Q: What does DFT (r2SCAN) give for TaNb38O40 in P4?
A: The total magnetic moment is 0.00 μB per formula unit.

Q: What does LDA (VWN) give for Ni8V in I4/mmm?
A: The magnetic moment is 0.00 μB/formula unit.

Task: estimate the DFT (r2SCAN) result for GaTiV6 in Amm2.
Answer: total magnetic moment per formula unit 0.00 μ_B

Task: estimate the DFT (r2SCAN) result for Al2BaN4Sr2 in Pnna.
Answer: magnetic moment 0.00 μB per formula unit

Q: What does hybrid DFT (HSE06) give for Ag3Cu3Pa4Ta2N12 in P-62m?
A: The total spin moment is 0.00 μB/formula unit.

Q: What does DFT-PBE give for Ag3K3P2 in R-3m?
A: The magnetic moment per formula unit is 0.00 μB.

Q: What does DFT-PBEsol give for Al3Eu2Zn in R-3m (remark: another spin order may be lower)?
A: The total magnetic moment per formula unit is 13.96 μ_B.

Q: What does DFT (r2SCAN) give for Ni3S4V in P-43m?
A: The total spin moment is 2.97 μB/formula unit.

Task: estimate the MS-B86bl result for BaLaO6Ru2 in P4/mmm (remark: another spin order may be lower).
Answer: net moment 2.97 μB/formula unit

Task: estimate the DFT (r2SCAN) result for N8Nb7O24Sr16V in Amm2.
Answer: total magnetic moment 0.00 μB per formula unit

Task: estimate the DFT (r2SCAN) result for CuHf2Pt in Fm-3m.
Answer: magnetic moment 0.00 μB/formula unit

Q: What does r2SCAN+U give for Cs9Fe2K3O24W4 in P-3m1?
A: The total magnetic moment per formula unit is 0.00 μB.

Task: estimate the DFT (r2SCAN) result for Cu2HfSi2 in I4/mmm.
Answer: magnetic moment 0.00 μB per formula unit

Q: What does r2SCAN+rVV10 give for MoTeTl in P63/mmc?
A: The net moment is 0.00 μB/formula unit.

Q: What does DFT (r2SCAN) give for Li2Mg3Si2 in R3m?
A: The magnetic moment per formula unit is 0.00 μB.

Q: What does DFT (r2SCAN) give for Ba3O6Y2 in I4/mmm?
A: The net magnetic moment is 0.00 μB/formula unit.

Task: estimate the DFT (r2SCAN) result for lanthanum magnesium titanate (La2MgTiO6) in Pmma.
Answer: magnetic moment 0.00 μB/formula unit

Task: estimate the r2SCAN+rVV10 result for Mo2N6Pd2V5 in P3m1.
Answer: total spin moment per formula unit 0.00 μB

Q: What does DFT (r2SCAN) give for YPtCd2 in Pnma?
A: The magnetic moment is 0.00 μB per formula unit.

Q: What does vdW-DF3-opt2 give for rock-salt titanium mononitride in Fm-3m?
A: The net magnetic moment is 0.00 μB per formula unit.

Q: What does PBEsol+SOC give for FeGaHfPd in F-43m (remark: not the ground state)?
A: The total spin moment per formula unit is 0.95 μB.

Task: estimate the DFT (r2SCAN) result for Al6Bi2C12Hf3NaZr6 in R-3m.
Answer: total magnetic moment per formula unit 0.00 μB

Task: estimate the DFT (r2SCAN) result for AlBaNaO6Te in F-43m.
Answer: total magnetic moment 0.00 μB per formula unit

Task: estimate the HSE06+D3 result for defect chalcopyrite ZnGa2Te4 in I-4.
Answer: total spin moment 0.00 μB/formula unit